{"formula": "tetragonal AgGdSe2", "sg": "I4_1md", "xc": "r²SCAN+rVV10", "maximum spin moment within an atomic sphere [μ_B]": 6.97, "energy by which the best altermagnetic configuration is favored over the best non-altermagnetic one [meV per magnetic atom]": -2.8}
{"formula": "V5Ni", "sg": "Cmmm", "xc": "DFT (r2SCAN)", "maximum spin moment within an atomic sphere [μ_B]": 0.61}